First-principles data

Task: estimate the G0W0@r²SCAN result for triclinic Co1 Cr1 F6 (space group P-1, #2) (start: r²SCAN).
Answer: splitting of the conduction edge between the spins by G0W0 from r2SCAN 3.35 eV and splitting of the valence edge between the spins by G0W0 from r2SCAN 1.70 eV

Q: What does G0W0@r²SCAN give for MnVO3 (space group P-1) (start: r²SCAN)?
A: The splitting of the conduction edge between the spins by G0W0 from r2SCAN is 0.00 eV and the splitting of the valence edge between the spins by G0W0 from r2SCAN is 0.00 eV.

Task: estimate the G0W0@r²SCAN result for tetragonal Fe1 Ga2 O4 (space group I41/amd, #141) (start: r²SCAN).
Answer: splitting of the conduction edge between the spins by G0W0 from r2SCAN 0.00 eV and splitting of the valence edge between the spins by G0W0 from r2SCAN 0.00 eV

Task: estimate the G0W0@r²SCAN result for spinel MnFe2O4 (space group Fd-3m, #227) (start: r²SCAN).
Answer: splitting of the conduction edge between the spins by G0W0 from r2SCAN 2.12 eV and splitting of the valence edge between the spins by G0W0 from r2SCAN 0.58 eV